Simulation summary

compound, space group, system, theory, remark, result, experiment
tetragonal ordered CdSn0.5Si0.5As2, "I-4, no. 82", electrons in the conduction band, HSE06 + SOC, -, "highest power factor over relaxation time (with a coefficient of at least 100 microvolt per K, 900 K) 4.9 ×10¹⁰ W/(m K² s)", -
Cu2ZnGeTe4(001) grown on lithium fluoride (100), -, -, r2SCAN+rVV10, -, work of separation 0.219 J/m²; shortest distance across 2.39 Å; interface dipole 0.926 eV, -
hexagonal LaSeF, "P-6m2, no. 187", at 300 K, DFT-r2SCAN, -, lattice thermal conductivity within one 100 nm grain (a) 5.4 W/(m K); lattice thermal conductivity within one 100 nm grain (b) 5.4 W/(m K); lattice thermal conductivity within one 100 nm grain (c) 5.1 W/(m K), -
antifluorite Mg2Sn, "Fm-3m, no. 225", on the r2SCAN structure, "r2SCAN with spin-orbit coupling, by independent particles and with the shift to HSE06's gap, where absorption reaches 1 per μm", "by direct transitions alone, 1.86 eV above the indirect gap", computed optical gap 1.90 eV, "band gap = 0.21 eV (antifluorite, 298 K)"
monoclinic Cd3Se2S, "Cc, no. 9", "Se self-interstitial (Se_i), in the growth that favours it most", r2SCAN+rVV10 with HSE06 band edges, -, formation energy with Fermi level at valence band top (charge +2) 1.17 eV; formation energy with Fermi level at valence band top (charge +1) 1.26 eV; formation energy with Fermi level at valence band top (charge 0) 1.72 eV, -
rhombohedral RbAcSeS, "R3m, no. 160", -, r2SCAN+rVV10 shifted to the HSE06 gap, -, refractive index at long wavelengths 2.11; electronic permittivity 4.43; refractive index at 589 nm 2.20; birefringence at long wavelengths 0.073; birefringence at 589 nm 0.095; Abbe number 15, -
triclinic C28H18Cl6, "P-1, no. 2", -, r2SCAN+rVV10, -, bulk modulus 12 GPa, -
orthorhombic Sn2Cd3S3Se2, "Imm2, no. 44", -, DFT-r2SCAN, -, mean electron effective mass 0.32 electron masses, -
hexagonal BaGa(BO3)F2(10-12) surface, "P63/m, no. 176", terminated by F (out of OF) over O (out of OF) and F, DFT-r2SCAN, -, filled surface states above valence top 1.64 eV; empty surface states below conduction bottom 0.23 eV; tensile surface stress averaged over directions -0.2 N/m, -
tetragonal MgCrSn4, "I4/mcm, no. 140", -, DFT-r2SCAN, -, computed band gap 0.00 eV, -
BaIn2F8, C2/m, electrons, HSE06 + SOC, -, highest power factor over relaxation time (300 K) 2.9 ×10¹⁰ W/(m K² s); highest power factor over relaxation time (600 K) 8.0 ×10¹⁰ W/(m K² s); highest power factor over relaxation time (900 K) 14 ×10¹⁰ W/(m K² s), -
Ta6TeSe2, C2/m, -, r2SCAN+rVV10, -, exfoliation energy 29.5 meV/Å²; exfoliation energy 57 meV/atom; layer states at Fermi level 0.62 per eV per atom; layer work function 3.77 eV; layer thickness between outermost nuclei 7.94 Å, -
cubic Ru2HfSi, "Fm-3m, no. 225", electrons in the conduction band, r2SCAN + SOC, "The undoped crystal's own electrons and holes change the coefficient by 10 μV/K or more up to 10¹⁸ per cm³ at 300 K, up to 10¹⁹ at 600 K and up to 10²⁰ at 900 K, and the second set's often at heavier doping and lower temperature too. Those values, of which some even have their sign reversed, hang on the gap, and on giving electrons and holes the same relaxation time. HSE06 gives these bands a gap of 0.80 eV", Seebeck coefficient at 600 K (doping 1e+18 per cm³) 110 μV/K; Seebeck coefficient at 600 K (doping 1e+19 per cm³) -176 μV/K; Seebeck coefficient at 600 K (doping 1e+20 per cm³) -339 μV/K; Seebeck coefficient at 600 K (doping 1e+21 per cm³) -157 μV/K, -
cubic IrSb2(111) surface, "Pa-3, no. 205", -, r2SCAN+rVV10, -, surface energy 1.11 J/m², -
orthorhombic Sc3Co4As4, "Immm, no. 71", -, DFT-r2SCAN, -, net magnetic moment 0.00 μB per atom, -
K2UPuN4, P2/m, -, DFT-r2SCAN, -, magnetisation 0.34 T, -